Calculated properties

compound & space group & functional & volume of the unit cell (Z = 4) [Å³] & volume per atom [Å³] \\
\hline
Sc4Si3 & I-43d & SG4 & 531.6 & 18.99 \\